At the WC level, wurtzite BP (P63mc) shows a unit cell volume of 46.30 Å³ and a number of formula units Z of 2.

At the PBEsol level, TiMoCo6 (Pmm2) shows a volume of the unit cell (Z = 1) of 88.53 Å³.

According to rVV10, AsSb3 (Cm) has a volume of the conventional unit cell of 249.4 Å³, a number of formula units Z of 2 and a volume per atom of 31.17 Å³.

At the PBEsol level, NbCo3 (R-3m) shows a unit cell volume (hexagonal axes, Z = 9) of 415.3 Å³.

According to MACE-MPA-0 (machine-learned potential), SrCaO4 (C2) has a unit cell volume of 172.2 Å³ and a number of formula units Z of 2.

At the r2SCAN level, Ca2RuInN (P4/mmm) shows a unit-cell volume of 97.70 Å³ and a number of formula units Z of 1.

At the r2SCAN level, EuIrCu (Imma) shows a unit cell volume of 212.0 Å³ and a number of formula units Z of 4.

At the MS-PBEl level, BaZrP2O8 (P-3m1) shows a unit-cell volume (12 atoms) of 187.9 Å³.